Crystal & Space group & Method & Arithmetic mean of the Voigt and Reuss shear moduli [GPa] & E_VRH [GPa] & VRH Poisson's ratio & Vickers hardness HV from an empirical formula [GPa] & Polycrystalline longitudinal sound velocity [km s⁻¹] \\
\hline
Al3BAs4 & Cm & GGA-PBEsol & 47.38 & 119.0 & 0.256 & 7.154 & 6.029 \\